Simulation summary

Crystal & Symmetry & Case & Functional & Average volume per atom [Å^3/atom] \\
\hline
Ti2V2C3 & #160 & at 6 GPa & PBEsol & 10 \\
CaMo2O4 & #63 & - & r²SCAN & 11 \\
NaBeP & P63/mmc & - & PET-MAD-S 1.6+D3(BJ) (machine-learned potential) & 16 \\
HfTi3Sb2As2 & #156 & - & r²SCAN & 20 \\